Computed values

We ran r2SCAN with HSE06 band edges on an As dopant on a Se site (As_Se) in Na2PtSe2 (Cmc21) (site 4a: 0 0.22 0.5) (remark: further charges may be stable) and found that its acceptor ionization energy (0/1−) is 1.06 eV and its (0/1−) acceptor level below the conduction band is 0.77 eV.
When PdPtCu6 (P4/mmm) is calculated with r2SCAN, the DOS(EF) (with SOC) is 0.40 per eV per atom.